DFT results

- cobalt silicide Co₂Si₃, slab model of the (0001) surface, thickness of about 9 Å, with substitution of the outermost Si by Ge: PBEsol+DMFT electronic heat capacity coefficient γ 11.285 mJ/(mol K²)